DFT results

BaRh₂B₂ (space group I4/mmm, No. 139) was studied in r2SCAN + spin-orbit coupling (remark: The undoped crystal's own electrons and holes change the coefficient by 10 μV/K or more up to 10²¹ per cm³ at 300 K, up to 10²¹ at 600 K and up to 10²¹ at 900 K, and the second set's often at heavier doping and lower temperature too. Those values hang on the overlap, and on giving electrons and holes the same relaxation time. r2SCAN can close a real gap), where its intrinsic Seebeck coefficient at 300 K with DOS scattering equals 5 μV K⁻¹, its intrinsic Seebeck coefficient at 600 K with DOS scattering equals 14 μV K⁻¹ and its intrinsic Seebeck coefficient at 900 K with DOS scattering equals 17 μV K⁻¹. WMoS4 (space group P-6m2) was studied in HSE06 + spin-orbit coupling, where its intrinsic Seebeck coefficient at 900 K with DOS scattering equals 431 μV K⁻¹. MgHfPt₂Sb₂ (space group I4̄2d, No. 122) was studied in HSE06 + spin-orbit coupling, where its intrinsic Seebeck coefficient at 300 K with DOS scattering equals -112 μV K⁻¹, its intrinsic Seebeck coefficient at 600 K with DOS scattering equals -68 μV K⁻¹ and its intrinsic Seebeck coefficient at 900 K with DOS scattering equals -43 μV K⁻¹. Bi3SbSe6 (space group P21/m) was studied in HSE06 + spin-orbit coupling, where its intrinsic Seebeck coefficient at 600 K with DOS scattering equals -677 μV K⁻¹ and its intrinsic Seebeck coefficient at 900 K with DOS scattering equals -459 μV K⁻¹. Within r2SCAN + spin-orbit coupling, Sr₂Sb₂O₂S₃ (space group C2/m, No. 12) is found to have an intrinsic Seebeck coefficient at 600 K with DOS scattering of 96 μV K⁻¹ and an intrinsic Seebeck coefficient at 900 K with DOS scattering of 137 μV K⁻¹. Within r2SCAN + spin-orbit coupling, bromine(I) chloride (BrCl) (space group Cmcm, No. 63) is found to have an intrinsic Seebeck coefficient at 900 K with DOS scattering of 475 μV K⁻¹. Within HSE06 + spin-orbit coupling, Ba₄P₂O (space group Cmce, No. 64) is found to have an intrinsic Seebeck coefficient at 900 K with DOS scattering of -863 μV K⁻¹. Sb2AsSe2 (space group C2/m) was studied in r2SCAN + spin-orbit coupling (remark: The undoped crystal's own electrons and holes change the coefficient by 10 μV/K or more up to 10¹⁹ per cm³ at 300 K, up to 10¹⁹ at 600 K and up to 10²⁰ at 900 K, and the second set's often at heavier doping and lower temperature too. Those values, of which some even have their sign reversed, hang on the gap, and on giving electrons and holes the same relaxation time. r2SCAN usually makes a gap too narrow. HSE06 gives these bands a gap of 0.29 eV), where its intrinsic Seebeck coefficient at 300 K with DOS scattering equals -160 μV K⁻¹, its intrinsic Seebeck coefficient at 600 K with DOS scattering equals -98 μV K⁻¹ and its intrinsic Seebeck coefficient at 900 K with DOS scattering equals -80 μV K⁻¹. Within r2SCAN + spin-orbit coupling, Cu₃TaSe₂S₂ (space group Cmm2, No. 35) is found to have an intrinsic Seebeck coefficient at 900 K with DOS scattering of 388 μV K⁻¹. Within r2SCAN + spin-orbit coupling, CoSi₃P₃ (space group P2₁, No. 4) (remark: The undoped crystal's own electrons and holes change the coefficient by 10 μV/K or more up to 10¹⁸ per cm³ at 900 K, and the second set's often at heavier doping and lower temperature too. Those values hang on the gap, and on giving electrons and holes the same relaxation time. r2SCAN usually makes a gap too narrow) is found to have an intrinsic Seebeck coefficient at 900 K with DOS scattering of -486 μV K⁻¹. Within HSE06 + spin-orbit coupling, Ag₂GeTe₃ (space group Cmc2₁, No. 36) is found to have an intrinsic Seebeck coefficient at 300 K with DOS scattering of -741 μV K⁻¹, an intrinsic Seebeck coefficient at 600 K with DOS scattering of -377 μV K⁻¹ and an intrinsic Seebeck coefficient at 900 K with DOS scattering of -241 μV K⁻¹. ZnBeTe₂ (space group P4̄m2, No. 115) was studied in r2SCAN + spin-orbit coupling, where its intrinsic Seebeck coefficient at 900 K with DOS scattering equals -439 μV K⁻¹.